First-principles data

Hg3SeS2 (space group Cc), interstitial F by a hydrogen-like model (on r2SCAN+rVV10's band mass) (remark: a hydrogen-like estimate) -> donor ionization energy ΔED from the conduction band edge 0.00 eV, depth of the deepest CTL from the closest band edge 0.00 eV
cubic ZrOS, N_O by r2SCAN, against HSE06's band edges -> donor ionization energy ΔED from the conduction band edge 2.63 eV, acceptor transition level of the dopant relative to the valence-band maximum 0.91 eV, depth of the deepest CTL from the closest band edge 0.91 eV
PbS2 (space group I4/mcm), interstitial Co by a hydrogen-like model (on r2SCAN's band mass) (remark: a hydrogen-like estimate) -> donor ionization energy ΔED from the conduction band edge 0.00 eV, depth of the deepest CTL from the closest band edge 0.00 eV
In4Sn3O12 (space group P-1), Al_Sn by r2SCAN, against HSE06's band edges -> donor ionization energy ΔED from the conduction band edge 1.31 eV, acceptor ionization energy ΔEA from the valence band edge 1.45 eV, depth of the deepest CTL from the closest band edge 1.31 eV
orthorhombic Lu2Mo3O12, vanadium on the Lu site by r2SCAN, against HSE06's band edges -> donor ionization energy ΔED from the conduction band edge 2.68 eV, depth of the deepest CTL from the closest band edge 2.68 eV, acceptor ionization energy ΔEA from the valence band edge 4.25 eV
xenotime-type ScPO4, Co_i by r2SCAN, against HSE06's band edges -> donor ionization energy ΔED from the conduction band edge 1.47 eV, acceptor ionization energy ΔEA from the valence band edge 5.49 eV, depth of the deepest CTL from the closest band edge 2.87 eV
TiNF (space group Pmmn), Cr_Ti by r2SCAN+rVV10, against HSE06's band edges -> donor ionization energy ΔED from the conduction band edge 1.48 eV, acceptor ionization energy ΔEA from the valence band edge 0.25 eV, depth of the deepest CTL from the closest band edge 0.25 eV
monoclinic As2Se3 (space group P21/c), Sn on As's site by r2SCAN+rVV10, against HSE06's band edges -> donor ionization energy ΔED from the conduction band edge 1.40 eV, acceptor ionization energy ΔEA from the valence band edge 0.78 eV, depth of the deepest CTL from the closest band edge 0.78 eV, defect luminescence band maximum 0.83 eV, defect capture barrier Eb (classical) 0.45 eV
CdZnGe2P4 (space group I-4), Cl_i by r2SCAN, against HSE06's band edges -> donor ionization energy ΔED from the conduction band edge 0.53 eV, depth of the deepest CTL from the closest band edge 0.53 eV
monoclinic LaTaO4, vanadium on the Ta site by r2SCAN, against HSE06's band edges -> donor ionization energy ΔED from the conduction band edge 3.72 eV, acceptor ionization energy ΔEA from the valence band edge 2.90 eV, depth of the deepest CTL from the closest band edge 2.13 eV
PaHf2O2N3 (space group Cmcm), Al_Hf by r2SCAN, against HSE06's band edges -> donor ionization energy ΔED from the conduction band edge 2.49 eV, Al acceptor level above the valence band maximum 0.99 eV, depth of the deepest CTL from the closest band edge 0.99 eV
Cu2InAlSe3S (space group P1), Ni_Cu by r2SCAN, against HSE06's band edges -> donor ionization energy ΔED from the conduction band edge 0.85 eV, depth of the deepest CTL from the closest band edge 0.74 eV
Li3PaSe4 (space group P2/c), As_Se by r2SCAN, against HSE06's band edges -> donor ionization energy ΔED from the conduction band edge 1.43 eV, depth of the deepest CTL from the closest band edge 0.82 eV, acceptor transition level of the dopant relative to the valence-band maximum 0.82 eV